HgFe2Br6Cl2 (P-3) was studied in r2SCAN+U+rVV10, where its formation energy equals -0.64 eV per atom.